{"compound": "AlN", "space_group": "R3m", "method": "HSE06 hybrid DFT", "lattice constant a [Å]": 3.095, "lattice constant c [Å]": 37.61}
{"compound": "TlYI4", "space_group": "#12", "method": "r²SCAN+rVV10 shifted to the HSE06 gap", "calculated onset above band gap [eV]": 0.62, "onset of direct absorption at 10 per μm [eV]": 3.90, "direct absorption at 589 nm [per μm]": 0.00, "efficiency of an ideal solar cell 0.5 μm thick by direct absorption [%]": 3.5}
{"compound": "Mg3PtAu2Ga3", "space_group": "#189", "method": "r2SCAN meta-GGA", "width of hyperbolic range [eV]": 0.00, "mean interband ε2 from 800 to 2500 nm": 55}
{"compound": "Si3CO8", "space_group": "C2", "method": "HSE06+BSE", "binding energy of the lowest direct exciton [eV]": 1.547, "energy of the lowest bright exciton [eV]": 6.635, "refractive index at 589 nm with excitons": 1.575}
{"compound": "TlGaUBr6", "space_group": "#163", "method": "r²SCAN+U", "sizes of spin moments (with spin-orbit coupling, U) [μB]": 1.86, "net spin moment (with spin-orbit coupling) [μB per formula unit]": 1.90}
{"compound": "RuOCl2", "space_group": "#71", "system": "at a temperature of 300 K", "method": "r²SCAN+rVV10", "remark": "These force constants put the top of the spectrum at 860 cm⁻¹, where frozen waves give 912, so the fit is doubtful", "cubic forces at classical thermal displacements percent of harmonic": 14, "four phonon percent of heat carrying phonons scattering": 9, "tunnelling percent of conductivity": 0.00}
{"compound": "zinc-blende InP", "space_group": "F-43m", "system": "O on P's site next to Se on P's site", "method": "r2SCAN meta-GGA", "remark": "the host may rearrange around O_P–Se_P(0)", "transition level above valence band (+2/0) [eV]": 0.63}
{"compound": "V12Co3Ni", "space_group": "#47", "method": "r2SCAN meta-GGA", "field gradient Vzz (Ni) [×10²¹ V/m²]": 0.19, "field gradient's asymmetry (Ni)": 0.03, "quadrupole coupling size (Ni) [MHz]": 0.732, "highest NQR line (Ni) [MHz]": 0.366}
{"compound": "Sr4SeS3", "space_group": "#123", "method": "r²SCAN+rVV10", "bulk over shear modulus": 1.50, "longitudinal sound speed [km/s]": 5.02, "transverse sound speed [km/s]": 2.98, "mean sound speed [km/s]": 3.30, "Debye temperature [K]": 324, "minimum lattice thermal conductivity [W/(m K)]": 0.66}
{"compound": "OsSb2(101)/SnO2(100) heterojunction, fit 2", "method": "r²SCAN+rVV10 with HSE06 band edges", "valence offset (film less substrate) [eV]": 3.33, "conduction offset (film less substrate) [eV]": 1.36}
{"compound": "TlAgBeF4", "space_group": "#11", "method": "r2SCAN meta-GGA", "field gradient Vzz (Tl) [×10²¹ V/m²]": -2.92, "field gradient's asymmetry (Tl)": 0.01, "field gradient Vzz (Ag) [×10²¹ V/m²]": 6.02, "field gradient's asymmetry (Ag)": 0.76, "field gradient Vzz (Be) [×10²¹ V/m²]": 0.033, "field gradient's asymmetry (Be)": 0.40}
{"compound": "MgCdHg2Te4 (11-20) surface", "space_group": "#160", "system": "11.5 Å thin film", "method": "WC", "remark": "doubtful: it includes the strain energy of another functional's geometry", "surface energy [J/m²]": 0.31}